- Ti4InC2As (P-6m2): r2SCAN-L conventional cell volume 113.9 Å³, number of atoms in the cell 8, volume per atom 14.24 Å³
- TlPd6Ni (P4/mmm, #123): DFT (r2SCAN) conventional cell volume (8 atoms) 122.3 Å³, volume per atom 15.29 Å³
- Ir6Co2Fe (P-31m, #162): SevenNet-l3i5 (machine-learned potential) (remark: not the ground state) conventional cell volume (9 atoms) 121.6 Å³, volume per atom 13.51 Å³
- Sb3Ga2P4As (R3m, #160): DFT-PBE conventional cell volume (hexagonal axes) 878.1 Å³, number of formula units Z 3
- CdPrCsSe3 (Cmcm, #63): r2SCAN+rVV10 conventional cell volume (24 atoms) 787.4 Å³, volume per atom 32.81 Å³
- lead(IV) oxide (PbO2) (Pnma, #62): DFT (r2SCAN) conventional cell volume 160.9 Å³, number of formula units Z 4
- Sc3RuCoAl3Ga (P-6): DFT-PBEsol conventional cell volume (Z = 1) 147.0 Å³
- Mn2CaF6 (P-3m1, #164): r2SCAN+U conventional cell volume 109.4 Å³, number of atoms in the cell 9
- PtHfSe2Te2 (P3m1, #156): r2SCAN+rVV10 conventional cell volume 157.2 Å³, number of atoms in the cell 6
- GeSbTe (P-3m1, #164): r2SCAN+rVV10 conventional cell volume 174.7 Å³, number of formula units Z 2
- lanthanum triiodide (LaI3) (P63/m, #176): DFT-PBE conventional cell volume (8 atoms) 331.0 Å³, volume per atom 41.37 Å³
- potassium molybdate(VI) (K2MoO4) (C2/m, #12): DFT (r2SCAN) conventional cell volume 506.2 Å³, number of formula units Z 4
- tricalcium arsenate (Ca3(AsO4)2) (R-3m, #166): r2SCAN+rVV10 conventional cell volume (hexagonal axes, 39 atoms) 483.2 Å³
- Ta2IrAl3 (P63/mmc): DFT (r2SCAN) conventional cell volume (12 atoms) 183.0 Å³
- Zn3MgSe4 (P-4m2, #115): DFT (r2SCAN) conventional cell volume 188.7 Å³, number of formula units Z 1
- TaRbCs3O4 (Ima2, #46): r2SCAN+rVV10 conventional cell volume 1211 Å³, number of formula units Z 4